Q: What does DFT-PBEsol give for ZnV2O4 in I41/amd (under an applied pressure of 6 GPa)?
A: The volumetric change is -2.834 %.